Cd2ZnSe2S in Cmc21 was studied in DFT-r2SCAN, where its ε_elec from r2SCAN equals 6.06.

Within DFT-r2SCAN, calcite-type AlBO3 is found to have an ε_elec from r2SCAN of 3.04.